Simulation summary

Formula & Symmetry & System & Functional & Result \\
\hline
stannite Cu$_2$HgGeS$_4$ & - & Cu diffusion via vacancies, ion charge: 1, path: the easiest that leads in all three directions & r2SCAN on a learned potential's paths & migration barrier in all three directions 1.13 eV \\
barium calcium magnesium phosphide (BaCaMgP$_2$) & Cmc2$_1$ & - & r2SCAN and r2SCAN+rVV10 & static dielectric constant 16.5 \\
strontium lanthanum cobalt oxide (Sr$_4$LaCo$_5$O$_{15}$) & C2 & - & r2SCAN+U & mean Bader charge (Sr) 1.64 e; mean Bader charge (La) 2.19 e; mean Bader charge (Co) 1.74 e; mean Bader charge (O) -1.16 e \\
CsAgHfTe$_2$Se & P2$_1$/m & - & r2SCAN+rVV10 & formation energy -1.08 eV/atom \\
ordered CuGaTe$_{0.5}$Se$_{1.5}$ & C2 & - & DFT-r2SCAN & highest phonon frequency 252 cm-1; highest longitudinal phonon frequency at gamma 252 cm-1; mean phonon frequency 148 cm-1; Debye temperature of the mean phonon frequency 284 K; widest phonon gap 20 cm-1; zero point energy 27.5 meV/atom \\
Mn2SnPb3 & Fmm2 & -1.2% biaxial strain in the (001) plane & rev-vdW-DF2 & net magnetic moment 0.88 μB/atom \\
MgAu3In2 & P-3m1 & - & MACE-MPA-0 (machine-learned potential) & volume 20.1 Å³/atom \\
Ni$_5$SiSe$_2$ & I4/mmm & - & DFT (LDA) & density of states within about 0.2 eV of the Fermi level 0.522 states/eV per atom \\
TiV2Ru2 & I4/mmm & (114) surface & DFT-r2SCAN & work function 3.98 eV \\
magnesium beryllium selenide (MgBeSe$_2$) & I$\bar{4}$2d & $\mathrm{V_{Be}}$ & r2SCAN with HSE06 band edges & emission width at 300 K (electron capture at charge -1) 0.39 eV \\
potassium sodium silver fluoride (KNaAgF$_6$) & C2 & - & DFT-r2SCAN & quadrupole coupling size (Na) 2.16 MHz; highest NQR line (Na) 1.10 MHz; field gradient Vzz (Ag) -19.8 ×10²¹ V/m²; field gradient's asymmetry (Ag) 0.02 \\
La$_3$Co$_3$Zn intermetallic & Cmcm & - & DFT-r2SCAN & field gradient Vzz (Zn) -6.65 ×10²¹ V/m²; field gradient's asymmetry (Zn) 0.42; quadrupole coupling size (Zn) 19.6 MHz; highest NQR line (Zn) 5.70 MHz \\
lanthanum titanium nitride (LaTi$_4$N$_6$) & Cmcm & - & DFT-r2SCAN & colour CIELAB (L*) 66; colour CIELAB (a*) -3; colour CIELAB (b*) -6; colour CIELAB (C*) 7 \\
lanthanum fluoride (LaF$_3$) & Pmmn & (010) surface plane, terminated by a half-occupied layer of F over LaF, from the bulk band edges & DFT-HSE06 & surface electron affinity 0.99 eV \\
In$_x$Ga$_{1-x}$Sb (x = 0.25)/In$_{0.4375}$Al$_{0.5625}$As$_{0.125}$Sb$_{0.875}$ interface, pseudomorphic on In$_{0.125}$Al$_{0.875}$Sb(001) & - & - & HSE06 + SOC & electron barrier from the first layer into the second 0.483 eV; hole barrier from the first layer into the second 0.268 eV; computed first layer's gap 0.323 eV; computed second layer's gap 1.07 eV \\
tantalum titanium oxide (TaTi$_2$O$_6$) & P312 & - & DFT-HSE06 & largest spin moment on one atom 0.806 μB \\